| formula | symmetry | theory | remark | net spin moment [μB/atom] |
|---|---|---|---|---|
| MgCr2O4 | Fd-3m | HSE06 | in its own antiferromagnetic order | 0.0 |